DFT results

| crystal | symmetry | functional | cell volume [Å³] | number of atoms in the cell |
|---|---|---|---|---|
| zirconium(IV) bromide | #13 | r²SCAN+D3(BJ) | 326.1 | 10 |